[r²SCAN] CrMoRh6 [P4/mmm, tetragonal]: d ln M/d ln V = 1.59, bulk modulus = 260 GPa
[r²SCAN] V3Mn4Ge [Pmmm]: d ln M/d ln V = 1.18, bulk modulus = 103 GPa
[r2SCAN+U] NbNiO6Sr2 [I4/m, tetragonal]: d ln M/d ln V = 1.99, bulk modulus = 158 GPa
[r²SCAN] Ti5Rh6Ge [P2/m]: d ln M/d ln V = 0.45, bulk modulus = 207 GPa